Simulation summary

Task: estimate the r²SCAN result for Ca$_{3}$Ag$_{4}$Zn$_{2}$ (space group No. 12).
Answer: elastic constant (C44) 17.3 GPa, elastic constant (C55) 18.8 GPa, elastic constant (C66) 19.8 GPa, elastic constant (C15) -5.3 GPa, elastic constant (C25) -10.8 GPa and elastic constant (C35) -9.7 GPa

Q: What does r²SCAN give for SrMgRh$_{2}$Ga$_{2}$ (space group No. 164)?
A: The elastic constant (C11) is 162 GPa, the elastic constant (C12) is 68.2 GPa, the elastic constant (C13) is 39.9 GPa, the elastic constant (C33) is 106 GPa, the elastic constant (C44) is 37.4 GPa and the elastic constant (C14) is 15.0 GPa.

Q: What does r²SCAN+rVV10 give for In$_{2}$P$_{2}$S$_{6}$ (space group No. 7)?
A: The elastic constant (C46) is 0.8 GPa.

Task: estimate the r²SCAN result for Y6SnSe3S2 (space group C2/m).
Answer: elastic constant (C11) 173 GPa, elastic constant (C12) 26.7 GPa, elastic constant (C13) 31.6 GPa, elastic constant (C22) 136 GPa, elastic constant (C23) 72.3 GPa and elastic constant (C33) 132 GPa

Task: estimate the r²SCAN result for SrIn$_{2}$(P$_{2}$O$_{7}$)$_{2}$ (space group No. 15).
Answer: elastic constant (C44) 54.9 GPa, elastic constant (C55) 31.8 GPa, elastic constant (C66) 43.9 GPa, elastic constant (C15) 3.8 GPa, elastic constant (C25) 7.4 GPa and elastic constant (C35) -2.7 GPa

Q: What does r²SCAN+U give for Ba$_{5}$Ho$_{8}$Mn$_{4}$O$_{21}$ (space group No. 87)?
A: The elastic constant (C11) is 224 GPa, the elastic constant (C12) is 76.8 GPa, the elastic constant (C13) is 68.0 GPa, the elastic constant (C33) is 282 GPa, the elastic constant (C44) is 48.7 GPa and the elastic constant (C66) is 56.6 GPa.

Task: estimate the r²SCAN result for Pd2GeSi (space group P21/m).
Answer: elastic constant (C44) 68.9 GPa, elastic constant (C55) 92.9 GPa, elastic constant (C66) 77.1 GPa, elastic constant (C15) 6.0 GPa, elastic constant (C25) 1.1 GPa and elastic constant (C35) -9.3 GPa

Q: What does r²SCAN give for Nb$_{4}$InC$_{2}$N (space group No. 187)?
A: The elastic constant (C11) is 394 GPa, the elastic constant (C12) is 111 GPa, the elastic constant (C13) is 131 GPa, the elastic constant (C33) is 357 GPa and the elastic constant (C44) is 114 GPa.

Q: What does r²SCAN+rVV10 give for C$_{12}$H$_{12}$N$_{2}$O$_{3}$S (space group No. 2)?
A: The elastic constant (C24) is -0.4 GPa, the elastic constant (C25) is 0.4 GPa, the elastic constant (C26) is 0.6 GPa, the elastic constant (C34) is 1.6 GPa, the elastic constant (C35) is 2.9 GPa and the elastic constant (C36) is 0.5 GPa.

Q: What does r²SCAN give for PdPtIn (space group No. 12)?
A: The elastic constant (C46) is 2.0 GPa.

Task: estimate the r²SCAN result for CrFe$_{4}$Rh$_{5}$ (space group No. 123).
Answer: elastic constant (C11) 295 GPa, elastic constant (C12) 160 GPa, elastic constant (C13) 163 GPa, elastic constant (C33) 306 GPa, elastic constant (C44) 122 GPa and elastic constant (C66) 114 GPa

Task: estimate the r²SCAN result for Y4Ni4Al (space group C2/m).
Answer: elastic constant (C46) -3.5 GPa

Q: What does r²SCAN give for Ca$_{2}$Rh$_{2}$Zn (space group No. 71)?
A: The elastic constant (C11) is 127 GPa, the elastic constant (C12) is 98.9 GPa, the elastic constant (C13) is 40.6 GPa, the elastic constant (C22) is 144 GPa, the elastic constant (C23) is 45.1 GPa and the elastic constant (C33) is 116 GPa.

Task: estimate the r²SCAN result for MoCoNi$_{2}$ (space group No. 119).
Answer: elastic constant (C11) 319 GPa, elastic constant (C12) 180 GPa, elastic constant (C13) 195 GPa, elastic constant (C33) 338 GPa, elastic constant (C44) 156 GPa and elastic constant (C66) 113 GPa

Q: What does r²SCAN give for Y$_{2}$MgAg$_{3}$ (space group No. 164)?
A: The elastic constant (C11) is 101 GPa, the elastic constant (C12) is 58.9 GPa, the elastic constant (C13) is 50.5 GPa, the elastic constant (C33) is 108 GPa, the elastic constant (C44) is 18.3 GPa and the elastic constant (C14) is 1.0 GPa.

Q: What does r²SCAN+U give for Ca$_{2}$Mo$_{3}$O$_{8}$ (space group No. 2)?
A: The elastic constant (C24) is 2.2 GPa, the elastic constant (C25) is 13.8 GPa, the elastic constant (C26) is -5.9 GPa, the elastic constant (C34) is 5.7 GPa, the elastic constant (C35) is -4.6 GPa and the elastic constant (C36) is -0.5 GPa.

Task: estimate the r²SCAN+U result for ZnCoF$_{4}$ (space group No. 15).
Answer: elastic constant (C46) 4.2 GPa

Q: What does r²SCAN give for Sc$_{3}$MnNi$_{2}$ (space group No. 123)?
A: The elastic constant (C11) is 155 GPa, the elastic constant (C12) is 62.5 GPa, the elastic constant (C13) is 62.4 GPa, the elastic constant (C33) is 122 GPa, the elastic constant (C44) is 52.3 GPa and the elastic constant (C66) is 52.4 GPa.

Q: What does r²SCAN+rVV10 give for KH7C3O3 (space group C2/m)?
A: The elastic constant (C11) is 49.0 GPa, the elastic constant (C12) is 43.6 GPa, the elastic constant (C13) is 10.7 GPa, the elastic constant (C22) is 65.3 GPa, the elastic constant (C23) is 8.8 GPa and the elastic constant (C33) is 28.5 GPa.

Task: estimate the r²SCAN result for CaPd2Ge2 (space group I4/mmm).
Answer: elastic constant (C11) 145 GPa, elastic constant (C12) 49.9 GPa, elastic constant (C13) 84.9 GPa, elastic constant (C33) 149 GPa, elastic constant (C44) 35.4 GPa and elastic constant (C66) 19.1 GPa

Task: estimate the r²SCAN result for Mg$_{2}$Ag$_{5}$Al$_{3}$ (space group No. 12).
Answer: elastic constant (C46) 6.7 GPa

Q: What does r²SCAN give for NdCuGa$_{3}$ (space group No. 107)?
A: The elastic constant (C11) is 149 GPa, the elastic constant (C12) is 45.5 GPa, the elastic constant (C13) is 73.6 GPa, the elastic constant (C33) is 140 GPa, the elastic constant (C44) is 59.1 GPa and the elastic constant (C66) is 56.1 GPa.

Q: What does r²SCAN give for GdB4 (space group P4/mbm)?
A: The elastic constant (C11) is 455 GPa, the elastic constant (C12) is 71.9 GPa, the elastic constant (C13) is 33.9 GPa, the elastic constant (C33) is 448 GPa, the elastic constant (C44) is 123 GPa and the elastic constant (C66) is 144 GPa.

Q: What does r²SCAN give for Sc$_{2}$Fe$_{6}$Ge$_{3}$ (space group No. 189)?
A: The elastic constant (C11) is 145 GPa, the elastic constant (C12) is 96.1 GPa, the elastic constant (C13) is 79.8 GPa, the elastic constant (C33) is 208 GPa and the elastic constant (C44) is 67.3 GPa.

Q: What does r²SCAN+rVV10 give for C$_{16}$H$_{11}$AgF$_{2}$N$_{3}$O$_{2}$P (space group No. 2)?
A: The elastic constant (C45) is 10.8 GPa, the elastic constant (C46) is -2.6 GPa and the elastic constant (C56) is -3.8 GPa.

Task: estimate the r²SCAN result for ScMg$_{2}$Rh (space group No. 139).
Answer: elastic constant (C11) 120 GPa, elastic constant (C12) 64.1 GPa, elastic constant (C13) 51.2 GPa, elastic constant (C33) 69.8 GPa, elastic constant (C44) 56.8 GPa and elastic constant (C66) 62.6 GPa

Q: What does r²SCAN give for YV$_{6}$Ge$_{6}$ (space group No. 191)?
A: The elastic constant (C11) is 293 GPa, the elastic constant (C12) is 78.7 GPa, the elastic constant (C13) is 83.3 GPa, the elastic constant (C33) is 328 GPa and the elastic constant (C44) is 111 GPa.

Task: estimate the r²SCAN+rVV10 result for C26H20O4 (space group P-1).
Answer: elastic constant (C44) 5.5 GPa, elastic constant (C55) 7.9 GPa, elastic constant (C66) 7.4 GPa, elastic constant (C14) -0.1 GPa, elastic constant (C15) -1.3 GPa and elastic constant (C16) 1.5 GPa

Task: estimate the r²SCAN result for InNb$_{2}$O$_{6}$ (space group No. 12).
Answer: elastic constant (C44) 45.5 GPa, elastic constant (C55) 68.2 GPa, elastic constant (C66) 41.8 GPa, elastic constant (C15) 18.4 GPa, elastic constant (C25) -5.5 GPa and elastic constant (C35) 6.4 GPa

Q: What does r²SCAN+rVV10 give for C$_{8}$H$_{20}$Cu$_{4}$N$_{2}$O$_{18}$P$_{4}$ (space group No. 2)?
A: The elastic constant (C44) is 28.5 GPa, the elastic constant (C55) is 14.0 GPa, the elastic constant (C66) is 12.6 GPa, the elastic constant (C14) is -11.6 GPa, the elastic constant (C15) is 0.9 GPa and the elastic constant (C16) is -1.4 GPa.

Q: What does r²SCAN+U give for Fe$_{7}$(HPO$_{4}$)$_{4}$(PO$_{4}$)$_{2}$ (space group No. 2)?
A: The elastic constant (C45) is 2.9 GPa, the elastic constant (C46) is -1.1 GPa and the elastic constant (C56) is -5.8 GPa.

Q: What does r²SCAN give for monoclinic nickel diphosphide (space group No. 15)?
A: The elastic constant (C44) is 133 GPa, the elastic constant (C55) is 107 GPa, the elastic constant (C66) is 50.1 GPa, the elastic constant (C15) is -36.3 GPa, the elastic constant (C25) is -1.8 GPa and the elastic constant (C35) is -86.1 GPa.